DFT results

Formula & Space group & Functional & Result \\
\hline
RuPtAgAl & F-43m, #216 & r2SCAN meta-GGA & unit-cell volume (16 atoms) 237.1 Å³ \\
Sn3Ge3Se4Te2 & Cm, #8 & SOGGA & cell volume V (Z = 2) 601.0 Å³ \\